{"compound": "Sc2Al3BN6", "space_group": "P3m1", "method": "PBE", "remark": "doubtful", "electron effective mass m* [m_0]": 2.06}
{"compound": "CaCoSi₂O₆ pyroxene", "system": "double counting: following, kelvin: 600", "method": "PBEsol+DMFT at 600 K", "minimum of the magnetic-ion character at the VBM and at the CBM (DMFT, 0 if gapless or if the gap is set by a wide band) [%]": 56, "mean long-time local moment on cobalt in dynamical mean-field theory [Bohr magnetons]": 2.9}